Simulation summary

Formula; Space group; Case; Functional; Remark; Result
GaGe2P; I-42d; -; PET-OMat-S (machine-learned potential); -; K0 59 GPa
TiGe2O6; P-31m; on the lattice of TiSn2O6; HSE06+BSE; -; "binding energy of the lowest Q = 0 exciton 0.570 eV; EX (lowest bright state) 2.657 eV"
IBr4; P1; -; r2SCAN+rVV10; -; "energy above the ground-state hull 24 meV/atom; energy of cohesion 1.49 eV atom⁻¹; mass density 4.18 g/cm3; formation energy with SOC -0.012 eV atom⁻¹"
rhombohedral YOF(0001) with a rhombohedral KLaS2(10-11) overlayer, fit 3; -; -; r2SCAN+rVV10 with HSE06 band edges; -; "Ev(KLaS2) - Ev(YOF) 1.86 eV; Ec(KLaS2) - Ec(YOF) -1.35 eV"
Mg2TaVO6 (magnesium tantalum vanadium oxide); R3; -; r2SCAN+U and HSE06; signs depend on the cell's orientation; "piezoelectric constant e11 0.38 C/m²; piezoelectric constant e14 0.17 C/m²; piezoelectric constant e15 -0.40 C/m²; piezoelectric constant e22 0.03 C/m²; piezoelectric constant e31 -0.28 C/m²; piezoelectric constant e33 0.71 C/m²"
HoNiSb2 (holmium nickel antimonide); P4/nmm; -; r2SCAN meta-GGA; -; mass density 8.87 g/cm3
Ni3Mn3S8 (nickel manganese sulfide); R-3m; -; r2SCAN meta-GGA; -; site-projected magnetic moment of Mn 3.28 μB
Ga7InSe5S3; P3m1; -1.5% biaxial strain in the (0001) plane; HSE06+D3; -; theoretical electronic band gap 2.22 eV
AlPS4; I-4; -; HSE06 hybrid DFT; -; "theoretical minimum direct band gap 3.77 eV; theoretical band-gap energy (incl. SOC) 3.49 eV"
KNa2BO3; Pmmn; Pm on Na's site, in the growth that favours it most; r2SCAN with HSE06 band edges; further charges may be stable; ΔHf (EF = E_VBM + Eg/2) 0.80 eV
FeBe4B (iron beryllium boride); R3m; -; DFT-LDA; -; average volume per atom 7.1 Å³/atom
Ba2ZnP2; Ibam; at 300 K; r2SCAN+rVV10; -; "phonon frequency below which 50% of the heat is carried 36 cm^-1; phonon frequency below which 90% of the heat is carried 89 cm^-1"
Ca5Al2Bi6 intermetallic; Pbam; -; r2SCAN meta-GGA; -; theoretical electronic band gap 0.00 eV
VMnZn; I4mm; -; HSE06 hybrid DFT; -; lowest optical phonon frequency at Γ (imaginary shown as negative) 182.8 cm^-1
cubic Li3Bi; Fm-3m; temperature: 300, bands: hse06, carriers: electrons, doping: 19; r2SCAN's bands fitted to HSE06's (with spin-orbit coupling); -; band-gap energy of the bands employed, from HSE06 with spin-orbit coupling (SOC) 0.20 eV
NiCu2AsO6; C2/c; -; r2SCAN+U; -; elastic stiffness C46 16.6 GPa